Simulation summary

According to r2SCAN, K2S (space group Pnma) (remark: without LO-TO splitting) has a top zone-centre optical mode of 211 cm⁻¹.